SrRuH8 (P21/m) was studied in r²SCAN+rVV10, where its formation energy from the elements equals -0.32 eV per atom.

Within r²SCAN, orthorhombic Y2ScOsC4 (Immm) is found to have a formation energy from the elements of -0.41 eV per atom.